Simulation summary

## OsFeHf₂ (space group Fm3̄m, No. 225)
r2SCAN results
net magnetization: 0.00 μ_B/atom

## FeMnLa₂O₆ (space group P1̄, No. 2)
r2SCAN+U results
net magnetization: 0.40 μ_B/atom

## VTl₃O₄ (space group P6₃, No. 173)
r2SCAN results
net magnetization: 0.00 μ_B/atom

## FeLiSe₂ (space group R3m, No. 160)
r2SCAN+rVV10 results
net magnetization: 0.00 μ_B/atom